DFT results

- MgZnNBr (R3m): r²SCAN+D3(BJ) cell volume V (hexagonal axes, 12 atoms) 176.9 Å³
- TiPtSn (P63/mmc): LAK unit cell volume (6 atoms) 108.1 Å³